- GdVO4 [I41/a]: HSEsol net moment 1.17 μB per atom
- Al3Nb15Sn2 [P4_2/m, No. 84]: DFT (r2SCAN) net moment 0.00 μB per atom
- TlCaMnBr6 [P-3]: r²SCAN+U+rVV10 net moment 0.00 μB per atom
- Be3Se2Te [Cmc2_1, No. 36]: r²SCAN+rVV10 net moment 0.00 μB per atom
- CInPr3 [Pm-3m, No. 221]: DFT (r2SCAN) (remark: 4f moments left out) net moment 0.00 μB per atom
- B19 AuTi martensite, (001) plane strained biaxially by +1.5%, remaining dimensions unchanged: DFT-PBEsol net moment 0.28 μB per atom
- AgCuNiTa [I-4m2, No. 119], lattice fixed to that of TaRhNiCu: DFT-PBEsol net moment 0.00 μB per atom
- ThAlSi2 [P-3m1]: DFT (r2SCAN) net moment 0.00 μB per atom
- B2Ba2MnO6 [R-3m, No. 166]: r²SCAN+U net moment 0.00 μB per atom
- Ba3Fe10O20Sn [C2/m, No. 12]: r²SCAN+U net moment 0.00 μB per atom
- CeNi2Sn2 [I4/mmm, No. 139]: DFT (r2SCAN) net moment 0.00 μB per atom
- KP3Zn4 [Cmcm, No. 63]: DFT (r2SCAN) net moment 0.00 μB per atom
- Cu3Sb [P4/nmm, No. 129]: DFT (r2SCAN) net moment 0.00 μB per atom
- Cs2CuFeH6 [P-3m1, No. 164]: DFT (r2SCAN) net moment 0.00 μB per atom
- Co2Ge2Pr [I4/mmm, No. 139]: DFT (r2SCAN) (remark: 4f moments left out) net moment 0.00 μB per atom
- C12H32Br2NiO4S6 [P-1, No. 2]: r²SCAN+rVV10 net moment 0.00 μB per atom
- Fe2CoAuN [P4/mmm]: DFT (r2SCAN) net moment 1.44 μB per atom
- Ni4Pr3Si4 [Immm, No. 71]: revTPSS (remark: 4f moments left out) net moment 0.00 μB per atom
- CuHPO3·2H2O [P21/c]: r²SCAN+rVV10 net moment 0.00 μB per atom
- Mo4PtGaN2 [P2/m]: DFT (r2SCAN) net moment 0.00 μB per atom
- CrN2Ti [Pm, No. 6], lattice fixed to that of CrWN2: OFR2 net moment 0.00 μB per atom
- Ba2CdAmO6 [Fm-3m]: DFT (r2SCAN) net moment 0.00 μB per atom
- Al6Pd2Pt [P-3m1, No. 164]: DFT (r2SCAN) net moment 0.00 μB per atom
- Ca3Ga9Li2 [Immm, No. 71]: DFT (r2SCAN) net moment 0.00 μB per atom